Computed values

crystal; method; RPA total energy of the α-NaFeO2-type polymorph relative to this structure [meV per atom]; abs(ΔE_RPA) relative to the alpha-NaFeO2-type phase [meV per atom]
chalcopyrite ZnSnAs2; the RPA on a second structure type (on r²SCAN's orbitals); 251; 251